Crystal, Symmetry, System, Theory, Surface electron affinity χ [eV]
TlScMo2O8 (thallium scandium molybdenum oxide), P-3m1, "(10-12) surface plane, terminated by O over O, from the bulk band edges", HSE06, 3.77
Sn6SiO8(10-10), P6_3mc, "terminated by Sn over O, from the bulk band edges", HSE06, 3.14
alpha-Y2TiO5(001), -, "terminated by O over Y, from the bulk band edges", r²SCAN, 2.24
Y2ScAlO6 (yttrium scandium aluminum oxide), P2_1/c, "(010) surface plane, 11.1 Å thick layer", WC, 2.21